Task: estimate the r2SCAN+rVV10 result for NbBiSn2O6 in R3.
Answer: volume of the conventional unit cell (hexagonal axes) 525.9 Å³ and number of formula units Z 3

Q: What does DFT-PBEsol give for MgZn7S5Se3 in P3m1?
A: The unit cell volume (16 atoms) is 332.0 Å³ and the volume per atom is 20.75 Å³.